First-principles data

Cu2MgTiS4 [I-42m, no. 121] was studied in r²SCAN, where its longitudinal piezoelectric e constant maximised over direction equals 0.15 C m⁻², its maximum longitudinal piezoelectric strain constant equals 2.4 pC/N, its largest shear component of the piezoelectric strain tensor equals 7.4 pC/N, its hydrostatic charge coefficient d_h (absolute value) equals 0.0 pC/N, its highest longitudinal piezoelectric coefficient g equals 23.4 mV m/N and its square of the maximum thickness-mode electromechanical coupling factor equals 0.2 %. Within r²SCAN, stillwellite-type LaSiBO5 [P3_1, no. 144] is found to have a longitudinal piezoelectric e constant maximised over direction of 0.37 C m⁻², a maximum longitudinal piezoelectric strain constant of 3.6 pC/N, a largest shear component of the piezoelectric strain tensor of 6.2 pC/N, a hydrostatic charge coefficient d_h (absolute value) of 2.0 pC/N, a highest longitudinal piezoelectric coefficient g of 33.6 mV m/N and a square of the maximum thickness-mode electromechanical coupling factor of 0.6 %. Within r2SCAN+rVV10 and HSE06, C12H14CuN4O5 [C2, no. 5] is found to have a longitudinal piezoelectric e constant maximised over direction of 0.13 C m⁻², a square of the maximum thickness-mode electromechanical coupling factor of 1.7 %, a maximum effective transverse piezoelectric coefficient e_31,f of 0.19 C m⁻² and an energy-harvesting figure of merit FOM_max of 1.1 GPa. TaSeO5 [P1, no. 1] was studied in r²SCAN, where its longitudinal piezoelectric e constant maximised over direction equals 0.74 C m⁻², its square of the maximum thickness-mode electromechanical coupling factor equals 8.5 %, its maximum effective transverse piezoelectric coefficient e_31,f equals 0.95 C m⁻² and its energy-harvesting figure of merit FOM_max equals 6.2 GPa. Cu2ZnSiTe2S2 [C2, no. 5] was studied in r²SCAN, where its longitudinal piezoelectric e constant maximised over direction equals 0.08 C m⁻², its maximum longitudinal piezoelectric strain constant equals 0.8 pC/N, its largest shear component of the piezoelectric strain tensor equals 1.6 pC/N, its hydrostatic charge coefficient d_h (absolute value) equals 0.8 pC/N, its highest longitudinal piezoelectric coefficient g equals 8.0 mV m/N and its square of the maximum thickness-mode electromechanical coupling factor equals 0.1 %. NiRhTaO6 [P4_2nm, no. 102] was studied in r2SCAN+U and HSE06, where its longitudinal piezoelectric e constant maximised over direction equals 0.60 C m⁻², its maximum longitudinal piezoelectric strain constant equals 5.7 pC/N, its largest shear component of the piezoelectric strain tensor equals 8.4 pC/N, its hydrostatic charge coefficient d_h (absolute value) equals 4.2 pC/N, its highest longitudinal piezoelectric coefficient g equals 15.2 mV m/N and its square of the maximum thickness-mode electromechanical coupling factor equals 0.3 %. Within r²SCAN, Ga3SiCN3 [Pm, no. 6] is found to have a longitudinal piezoelectric e constant maximised over direction of 0.70 C m⁻², a maximum longitudinal piezoelectric strain constant of 1.9 pC/N, a largest shear component of the piezoelectric strain tensor of 3.0 pC/N, a hydrostatic charge coefficient d_h (absolute value) of 0.5 pC/N, a highest longitudinal piezoelectric coefficient g of 19.8 mV m/N and a square of the maximum thickness-mode electromechanical coupling factor of 1.1 %. MgBeSe2 [Cm, no. 8] was studied in r²SCAN, where its longitudinal piezoelectric e constant maximised over direction equals 0.15 C m⁻², its maximum longitudinal piezoelectric strain constant equals 2.1 pC/N, its largest shear component of the piezoelectric strain tensor equals 5.7 pC/N, its hydrostatic charge coefficient d_h (absolute value) equals 0.6 pC/N, its highest longitudinal piezoelectric coefficient g equals 29.1 mV m/N and its square of the maximum thickness-mode electromechanical coupling factor equals 0.3 %.